DFT results

Q: What does r²SCAN give for trigonal TiMgTeO₆ [#163]?
A: The gap slope with pressure is 5.1 meV/GPa, the theoretical gap slope with log volume is -0.62 eV, the theoretical least direct gap slope with log volume is -0.76 eV and the hydrostatic bulk modulus is 121 GPa.

Task: estimate the r²SCAN result for monoclinic Zn₃Cr₄Ti₂C₃ [#15].
Answer: states at the Fermi level per eV per atom of its element (Ti 3d) 0.33, states at the Fermi level per eV per atom of its element (Cr 3d) 0.48, states at the Fermi level per eV per atom of its element (Zn 3d) 0.011 and states at the Fermi level per eV per atom of its element (C 2p) 0.067

Q: What does r²SCAN+rVV10 give for monoclinic PuLiKCl₅ [#15]?
A: The mean electron mass is 23.00 m_e.

Q: What does HSE06 give for a C-on-N substitution neighboring H in an interstitial position (C_N–Hᵢ) in wurtzite AlN?
A: The binding energy (positive if they attract) (Fermi level at mid-gap) is 2.05 eV, the binding energy (positive if they attract) (Fermi level at the conduction band's bottom) is -0.46 eV and the binding energy (positive if they attract) (between neutral defects) is 4.44 eV.

Task: estimate the N12 result for tetragonal Cu₃Ni₃Ir [#107].
Answer: theoretical band gap 0.00 eV

Task: estimate the r²SCAN result for cubic AuNi₄Dy [#216].
Answer: sizes of spin moments without 4f moments (with spin-orbit coupling, Ni) 0.38 μB and net spin moment without 4f moments (with spin-orbit coupling) 1.26 μB per formula unit

Task: estimate the HSE06 result for orthorhombic MnNb₂Ta [#71].
Answer: lowest optical phonon at the zone centre (negative if imaginary) 135.3 cm⁻¹

Q: What does r²SCAN+D3(BJ) give for monoclinic ICl [#14]?
A: The lowest optical phonon at the zone centre (negative if imaginary) is 24.93 cm⁻¹.